Calculated properties

tetragonal TiAgZnCd (P4mm, no. 99) by LAK → volume 18.4 Å³ per atom
hexagonal KSnSb (P63mc, no. 186), free holes by r2SCAN with spin–orbit coupling (remark: The undoped crystal's own electrons and holes change the coefficient by 10 μV/K or more up to 10¹⁸ per cm³ at 600 K and up to 10¹⁹ at 900 K, and the second set's often at heavier doping and lower temperature too. Those values, of which some even have their sign reversed, hang on the gap, and on giving electrons and holes the same relaxation time. r2SCAN usually makes a gap too narrow. HSE06 gives these bands a gap of 0.64 eV) → highest power factor over relaxation time (300 K) 3.1 ×10¹⁰ W/(m K² s), highest power factor over relaxation time (600 K) 9.2 ×10¹⁰ W/(m K² s), highest power factor over relaxation time (900 K) 16 ×10¹⁰ W/(m K² s)
MnRh2Ga (Fm-3m) by HSE06 → lowest optical phonon at the zone centre (negative if imaginary) 192.2 cm⁻¹
LiCa2SiN3 (P21/c) by r2SCAN shifted to the HSE06 gap → refractive index at 589 nm (at 14° from c) 2.19, refractive index at 589 nm (at 20° from a) 2.21, refractive index at 589 nm (along b) 2.21